Formula  Symmetry  System  Functional  S (300 K, doping 1e+18 cm⁻³) [μV K⁻¹]  S (300 K, doping 1e+19 cm⁻³) [μV K⁻¹]  S (300 K, doping 1e+20 cm⁻³) [μV K⁻¹]  S (300 K, doping 1e+21 cm⁻³) [μV K⁻¹]
trigonal ZrBaTeO$_{6}$  P$\bar{3}$1c  CB electrons  r²SCAN + SOC  -499  -305  -141  -35
orthorhombic KMgN$_{2}$H$_{3}$  Pnma  p-type transport  HSE06 + SOC  691  492  293  85